Calculated properties

crystal	functional	result
GaAs/ZnSeTe (Te fraction 0.1875) heterostructure, strained to GaAs (110)	HSE06 with spin–orbit coupling	Ev(GaAs) - Ev(ZnSe₀.₈₁₂₅Te₀.₁₈₇₅) 0.565 eV; computed band gap Eg of GaAs 1.304 eV; computed band gap Eg of ZnSe₀.₈₁₂₅Te₀.₁₈₇₅ 2.020 eV
PbHfO₃/BaTiO₃ heterostructure, strained to PbHfO₃ (001)	a dielectric-dependent hybrid with spin–orbit coupling	Ev(PbHfO₃) - Ev(BaTiO₃) 0.448 eV; computed band gap Eg of PbHfO₃ 3.484 eV; computed band gap Eg of BaTiO₃ 3.007 eV
SrHfO3/KTaO3 on KTaO3(001)	a dielectric-dependent hybrid with spin–orbit coupling	Ev(SrHfO₃) - Ev(KTaO₃) -0.172 eV; computed band gap Eg of SrHfO₃ 6.313 eV; computed band gap Eg of KTaO₃ 3.775 eV
Sr0.5Pb0.5HfO3/Ca0.5Pb0.5ZrO3 on KTaO3(001)	a dielectric-dependent hybrid with spin–orbit coupling	Ev(Sr₀.₅Pb₀.₅HfO₃) - Ev(Ca₀.₅Pb₀.₅ZrO₃) -0.371 eV; computed band gap Eg of Sr₀.₅Pb₀.₅HfO₃ 3.877 eV; computed band gap Eg of Ca₀.₅Pb₀.₅ZrO₃ 4.301 eV
LaScO3/PbSnO3 on LaScO3(001)	a dielectric-dependent hybrid with spin–orbit coupling	Ev(LaScO₃) - Ev(PbSnO₃) -0.662 eV; computed band gap Eg of LaScO₃ 6.168 eV; computed band gap Eg of PbSnO₃ 3.004 eV
Ba₀.₅Ca₀.₅Zr₀.₇₅Ti₀.₂₅O₃/PbSnO₃ heterostructure, strained to Ba₀.₅Ca₀.₅Zr₀.₇₅Ti₀.₂₅O₃ (001)	a dielectric-dependent hybrid with spin–orbit coupling	Ev(Ba₀.₅Ca₀.₅Zr₀.₇₅Ti₀.₂₅O₃) - Ev(PbSnO₃) -0.963 eV; computed band gap Eg of Ba₀.₅Ca₀.₅Zr₀.₇₅Ti₀.₂₅O₃ 4.582 eV; computed band gap Eg of PbSnO₃ 3.001 eV
Ba0.5Pb0.5Hf0.5Sn0.5O3/SrZr0.75Hf0.25O3 on Ca0.5Pb0.5HfO3(001)	a dielectric-dependent hybrid with spin–orbit coupling	Ev(Ba₀.₅Pb₀.₅Hf₀.₅Sn₀.₅O₃) - Ev(SrZr₀.₇₅Hf₀.₂₅O₃) 0.771 eV; computed band gap Eg of Ba₀.₅Pb₀.₅Hf₀.₅Sn₀.₅O₃ 4.40 eV; computed band gap Eg of SrZr₀.₇₅Hf₀.₂₅O₃ 6.01 eV
K₀.₅Na₀.₅TaO₃/LaSc₀.₂₅Lu₀.₇₅O₃ heterostructure, strained to BiScO₃ (001)	a dielectric-dependent hybrid with spin–orbit coupling	Ev(K₀.₅Na₀.₅TaO₃) - Ev(LaSc₀.₂₅Lu₀.₇₅O₃) -0.474 eV; computed band gap Eg of K₀.₅Na₀.₅TaO₃ 3.78 eV; computed band gap Eg of LaSc₀.₂₅Lu₀.₇₅O₃ 6.31 eV